DFT results

Y15ZrSi16 in Cmm2; r²SCAN; net magnetic moment: 0.00 μB per formula unit
In4AlAs5 in I-4; HSE06; net magnetic moment: 0.00 μB per formula unit
CrSbSe in P213; GGA-PBE; net magnetic moment: 3.0 μB per formula unit
RbThF5 in P21/c; r²SCAN; net magnetic moment: 0.00 μB per formula unit
NiMn2F6 in P-31m; GGA-PBE; net magnetic moment: 8.00 μB per formula unit
TiNiAs in Pnma; r2SCAN+rVV10; net magnetic moment: 0.00 μB per formula unit
Sr2AgNpO6 in C2/m; r²SCAN; net magnetic moment: 0.00 μB per formula unit
CaRh2O6 in P-31m; r²SCAN; net magnetic moment: 0.00 μB per formula unit
LaYb3H9 in P3m1; r²SCAN (remark: the magnetic order is undecided); net magnetic moment: 0.68 μB per formula unit
rock-salt ZnS in Fm-3m; HSE06; net magnetic moment: 0.00 μB per formula unit
NaNiF3 in R3; r²SCAN; net magnetic moment: 0.00 μB per formula unit
K3AsS3 in P213; HSE06; net magnetic moment: 0.00 μB per formula unit
LaPtSn in Imm2; r²SCAN; net magnetic moment: 0.00 μB per formula unit
NbBO4 in I41/amd; r²SCAN; net magnetic moment: 0.00 μB per formula unit
Sr3VN3 in Cmcm; r²SCAN; net magnetic moment: 0.00 μB per formula unit
CrFeF6 in R-3; LAK (remark: not the ground state); net magnetic moment: 8.0 μB per formula unit